Calculated properties

| Compound | Symmetry | Functional | Result | experiment |
|---|---|---|---|---|
| C$_{15}$H$_{24}$CrN$_{3}$ | R3, rhombohedral | r2SCAN+rVV10 shifted to the HSE06 gap | refractive index perpendicular to the c axis at 589 nm 1.74; index of refraction along c at a wavelength of 589 nm 1.70 | - |
| NaLiCuH$_{3}$ | P2$_{1}$/m, monoclinic | r2SCAN shifted to the HSE06 gap | refractive index at 589 nm in a direction 28° from the a axis 1.87; n (λ = 589 nm, E at 41° to c) 2.07; refractive index n along [010] at λ = 589 nm 2.29 | - |
| SrHfF6 | Cmme | r2SCAN shifted to the HSE06 gap | refractive index for 589 nm light polarised parallel to the a-axis 1.52; refractive index n along [010] at λ = 589 nm 1.54; index of refraction along c at a wavelength of 589 nm 1.53 | - |
| stibnite-type BiSbSe$_{3}$ | - | r2SCAN shifted to the HSE06 gap with spin–orbit coupling | refractive index for 589 nm light polarised parallel to the a-axis 4.45; refractive index n along [010] at λ = 589 nm 4.88; index of refraction along c at a wavelength of 589 nm 5.08 | - |
| Ba$_{3}$Zn$_{2}$(BO$_{3}$)$_{3}$F | Pnma, orthorhombic | r2SCAN shifted to the HSE06 gap | refractive index for 589 nm light polarised parallel to the a-axis 1.73; refractive index n along [010] at λ = 589 nm 1.73; index of refraction along c at a wavelength of 589 nm 1.71 | - |
| C11H9Cl2N3O | P-1 | r2SCAN+rVV10 shifted to the HSE06 gap | index of refraction at 13° to the b-axis for a wavelength of 589 nm 1.67; n (λ = 589 nm, E at 46° to c) 1.91; refractive index at 589 nm in a direction 35° from the a axis 1.99 | - |
| Sr$_{4}$GaMoO$_{8}$ | Cmmm, orthorhombic | r2SCAN+U shifted to the HSE06 gap | refractive index for 589 nm light polarised parallel to the a-axis 2.18; refractive index n along [010] at λ = 589 nm 2.12; index of refraction along c at a wavelength of 589 nm 2.17 | - |
| Rb$_{2}$PuI$_{4}$Cl$_{2}$ | P$\bar{1}$, triclinic | r2SCAN+rVV10 shifted to the HSE06 gap | index of refraction at 38° to the b-axis for a wavelength of 589 nm 1.97; refractive index at 589 nm in a direction 32° from the a axis 2.05; n (λ = 589 nm, E at 54° to c) 2.45 | - |
| Cs$_{2}$Rb$_{4}$Zn$_{2}$O$_{5}$ | C2/m, monoclinic | r2SCAN shifted to the HSE06 gap | n (λ = 589 nm, E at 38° to c) 1.78; refractive index n along [010] at λ = 589 nm 1.85; refractive index at 589 nm in a direction 39° from the a axis 1.87 | - |
| KH$_{2}$ICl$_{8}$ | P$\bar{1}$, triclinic | r2SCAN+rVV10 shifted to the HSE06 gap | index of refraction at 24° to the b-axis for a wavelength of 589 nm 2.22; refractive index at 589 nm in a direction 16° from the a axis 2.24; index of refraction along c at a wavelength of 589 nm 2.43 | - |
| C$_{9}$H$_{9}$NO$_{2}$ | P$\bar{1}$, triclinic | r2SCAN+rVV10 shifted to the HSE06 gap | refractive index at 589 nm in a direction 22° from the a axis 1.54; n (λ = 589 nm, E at 28° to c) 1.93; index of refraction at 27° to the b-axis for a wavelength of 589 nm 1.99 | - |
| NaCuTiS$_{3}$ | Pnma, orthorhombic | r2SCAN shifted to the HSE06 gap | refractive index for 589 nm light polarised parallel to the a-axis 2.95; refractive index n along [010] at λ = 589 nm 3.44; index of refraction along c at a wavelength of 589 nm 4.49 | - |
| BaCr$_{2}$Nb$_{2}$O$_{11}$ | C2, monoclinic | r2SCAN+U shifted to the HSE06 gap | refractive index at 589 nm in a direction 47° from the a axis 2.43; refractive index n along [010] at λ = 589 nm 2.47; n (λ = 589 nm, E at 28° to c) 2.47 | - |
| Ba3Bi2 | P-3m1 | r2SCAN shifted to the HSE06 gap with spin–orbit coupling | refractive index perpendicular to the c axis at 589 nm 3.43; index of refraction along c at a wavelength of 589 nm 3.34 | - |
| CsLiGd$_{2}$O$_{4}$ | Cmcm, orthorhombic | r2SCAN shifted to the HSE06 gap | refractive index for 589 nm light polarised parallel to the a-axis 1.98; refractive index n along [010] at λ = 589 nm 1.95; index of refraction along c at a wavelength of 589 nm 1.96 | - |
| FrCaP | P4/nmm, tetragonal | r2SCAN+rVV10 shifted to the HSE06 gap | refractive index perpendicular to the c axis at 589 nm 2.73; index of refraction along c at a wavelength of 589 nm 2.81 | - |
| TlSH | Cmcm, orthorhombic | r2SCAN shifted to the HSE06 gap | refractive index for 589 nm light polarised parallel to the a-axis 3.03; refractive index n along [010] at λ = 589 nm 2.38; index of refraction along c at a wavelength of 589 nm 2.92 | - |
| CdPoI | C2/m, monoclinic | r2SCAN+rVV10 shifted to the HSE06 gap | n (λ = 589 nm, E at 40° to c) 2.78; refractive index n along [010] at λ = 589 nm 2.88; refractive index at 589 nm in a direction 45° from the a axis 3.52 | - |
| Rb$_{2}$ZnTe$_{2}$ | Ibam, orthorhombic | r2SCAN+rVV10 shifted to the HSE06 gap | refractive index for 589 nm light polarised parallel to the a-axis 2.28; refractive index n along [010] at λ = 589 nm 2.31; index of refraction along c at a wavelength of 589 nm 2.42 | - |
| stannite Cu$_{2}$HgGeS$_{4}$ | I$\bar{4}$2m, tetragonal | r2SCAN shifted to the HSE06 gap | refractive index perpendicular to the c axis at 589 nm 3.14; index of refraction along c at a wavelength of 589 nm 3.19 | - |
| CuAlS2 | P-4m2 | r2SCAN shifted to the HSE06 gap | refractive index perpendicular to the c axis at 589 nm 2.45; index of refraction along c at a wavelength of 589 nm 2.53 | CuAlS2 (chalcopyrite, I-42d): refractive index 2.4 |
| RbGd(SeO$_{4}$)$_{2}$ | C2/m, monoclinic | r2SCAN shifted to the HSE06 gap | refractive index n along [010] at λ = 589 nm 1.62; refractive index at 589 nm normal to the bc plane 1.62; index of refraction along c at a wavelength of 589 nm 1.65 | - |
| AlNbBr$_{8}$ | Cmcm, orthorhombic | r2SCAN+rVV10 shifted to the HSE06 gap | refractive index for 589 nm light polarised parallel to the a-axis 2.30; refractive index n along [010] at λ = 589 nm 2.19; index of refraction along c at a wavelength of 589 nm 2.42 | - |
| Bi3B7O12 | P-1 | r2SCAN shifted to the HSE06 gap with spin–orbit coupling | index of refraction at 43° to the b-axis for a wavelength of 589 nm 1.49; refractive index at 589 nm in a direction 36° from the a axis 2.03; index of refraction at 47° to the b-axis for a wavelength of 589 nm 2.70 | - |
| K$_{2}$NaPaTe$_{4}$ | P2/m, monoclinic | r2SCAN+rVV10 shifted to the HSE06 gap | n (λ = 589 nm, E at 46° to c) 2.63; refractive index n along [010] at λ = 589 nm 2.93; refractive index at 589 nm in a direction 28° from the a axis 3.36 | - |
| Fe$_{6}$OF$_{11}$ | Cm, monoclinic | r2SCAN+U shifted to the HSE06 gap | refractive index n along [010] at λ = 589 nm 1.62; n (λ = 589 nm, E at 8° to c) 1.64; refractive index n for 589 nm light polarised nearly normal to the b–c plane 1.79 | - |
| Rb$_{2}$NbOF$_{5}$ | I4mm, tetragonal | r2SCAN shifted to the HSE06 gap | refractive index perpendicular to the c axis at 589 nm 1.49; index of refraction along c at a wavelength of 589 nm 1.60 | - |
| Y$_{2}$(CN$_{2}$)NBr | Cmmm, orthorhombic | r2SCAN shifted to the HSE06 gap | refractive index for 589 nm light polarised parallel to the a-axis 2.23; refractive index n along [010] at λ = 589 nm 2.34; index of refraction along c at a wavelength of 589 nm 2.19 | - |
| C$_{14}$H$_{8}$CuF$_{4}$N$_{4}$O$_{4}$ | P$\bar{1}$, triclinic | r2SCAN+rVV10 shifted to the HSE06 gap | index of refraction at 37° to the b-axis for a wavelength of 589 nm 1.53; n (λ = 589 nm, E at 9° to c) 1.79; refractive index at 589 nm in a direction 33° from the a axis 1.85 | - |
| LaTaN$_{3}$ | P1, triclinic | r2SCAN shifted to the HSE06 gap | n (λ = 589 nm, E at 39° to c) 3.08; index of refraction at 27° to the b-axis for a wavelength of 589 nm 3.16; refractive index at 589 nm in a direction 51° from the a axis 3.32 | - |
| RbTl2IF2 | P21/m | r2SCAN+rVV10 shifted to the HSE06 gap | refractive index n along [010] at λ = 589 nm 2.07; refractive index at 589 nm in a direction 34° from the a axis 2.09; n (λ = 589 nm, E at 47° to c) 2.23 | - |
| KGdS$_{2}$ | R$\bar{3}$m, rhombohedral | r2SCAN+rVV10 shifted to the HSE06 gap | refractive index perpendicular to the c axis at 589 nm 2.34; index of refraction along c at a wavelength of 589 nm 2.19 | - |